Task: estimate the r²SCAN result for Zr3CoIr in C2/m, monoclinic.
Answer: unit cell volume 376.6 Å³, number of formula units Z 4 and volume per atom 18.83 Å³

Task: estimate the r²SCAN result for Hf7SnO16 in P1, triclinic.
Answer: cell volume (Z = 1) 278.4 Å³

Q: What does HSE06 give for Ga4Al3NSb6 in R3m, rhombohedral?
A: The volume of the unit cell (hexagonal axes) is 1107 Å³ and the number of atoms in the cell is 42.

Q: What does PET-OMat-S (machine-learned potential) give for Pb6CdSe7 in I4/mmm, tetragonal?
A: The unit cell volume (28 atoms) is 818.9 Å³.

Task: estimate the r²SCAN result for KLiRhF6 in P312.
Answer: cell volume V 136.2 Å³ and number of formula units Z 1

Q: What does PBEsol give for W2Al3 in P4/m?
A: The conventional cell volume is 150.0 Å³ and the number of atoms in the cell is 10.

Q: What does r²SCAN+rVV10 give for Cu(C2SO4F3)2·4H2O in P-1, triclinic?
A: The unit-cell volume is 344.5 Å³ and the number of atoms in the cell is 33.

Task: estimate the HSEsol result for Li7NbO6 in P1, triclinic.
Answer: conventional cell volume (14 atoms) 121.7 Å³

Q: What does r²SCAN give for Lu3CuZn2In3 in P-62m, hexagonal?
A: The volume of the unit cell is 185.0 Å³ and the number of atoms in the cell is 9.

Q: What does HSE06 give for In4AsSb3 in Pmm2, orthorhombic?
A: The unit cell volume (8 atoms) is 265.5 Å³.

Task: estimate the PET-MAD-S 1.6 (machine-learned potential) result for KNaMg2Si4O10F2 in C2/m, monoclinic.
Answer: unit cell volume (40 atoms) 481.8 Å³

Q: What does PBEsol give for EuTiO3 (europium(II) titanate) in I4/mcm, tetragonal?
A: The unit cell volume is 231.3 Å³, the number of atoms in the cell is 20 and the volume per atom is 11.57 Å³.

Task: estimate the HSE12 result for Ba4SbAs in P4/mmm, tetragonal.
Answer: volume of the conventional unit cell 258.5 Å³ and number of formula units Z 1

Q: What does r²SCAN give for Te4O11F2 in C2/c, monoclinic?
A: The cell volume (Z = 4) is 766.4 Å³.

Task: estimate the MACE-MPA-0 (machine-learned potential) result for Hg2O (dimercury oxide) in Pn-3m, cubic.
Answer: conventional cell volume 148.6 Å³ and number of atoms in the cell 6

Q: What does PBEsol give for SnGe2C3 in Imm2, orthorhombic?
A: The unit cell volume is 157.6 Å³, the number of atoms in the cell is 12 and the volume per atom is 13.13 Å³.

Q: What does MACE-MPA-0 (machine-learned potential) give for MnSi (manganese silicide) in P63/mmc, hexagonal?
A: The unit cell volume (4 atoms) is 66.97 Å³.

Q: What does SCAN+rVV10 give for La4S4TeSe in C2/m, monoclinic?
A: The cell volume V is 685.2 Å³ and the number of formula units Z is 2.

Task: estimate the r²SCAN result for Sc2N in R-3m, rhombohedral.
Answer: unit cell volume (hexagonal axes, Z = 3) 143.6 Å³

Q: What does PET-OMAD-S (machine-learned potential) give for Hf3CN2 in C2/m, monoclinic?
A: The cell volume V is 279.7 Å³ and the number of formula units Z is 4.

Q: What does PET-MAD-S 1.6 (machine-learned potential) give for RuSn2 in I4/mcm, tetragonal?
A: The cell volume V (12 atoms) is 234.1 Å³ and the volume per atom is 19.51 Å³.

Q: What does PET-OMAD-S (machine-learned potential) give for epsilon-Cu3Sn in Pmmn?
A: The unit cell volume is 110.3 Å³, the number of atoms in the cell is 8 and the volume per atom is 13.79 Å³.

Task: estimate the HSE06 result for Ag6S2Se in I4/mmm, tetragonal.
Answer: unit-cell volume (Z = 2) 373.0 Å³ and volume per atom 20.72 Å³

Q: What does PBEsol give for Hf2TiVN4 in P4mm, tetragonal?
A: The unit cell volume is 82.43 Å³ and the number of atoms in the cell is 8.